- ZnMg₅O₆ [P-4m2, no. 115]: PBEsol+D3(BJ)+U volume of the unit cell 168.1 Å³, number of formula units Z 1
- K2NiF4-type CoSr₂O₄: r2SCAN volume of the unit cell 177.4 Å³, number of formula units Z 2